DFT results

Crystal & Symmetry & Method & Remark & ΔE_mix vs. P3m1 Cu2BrI and P3m1 Cu2FI [meV/atom] \\
\hline
Cu6Br2FI3 & P31m & PBEsol & doubtful: the cell and its end members may not have kept one structure & 17.89 \\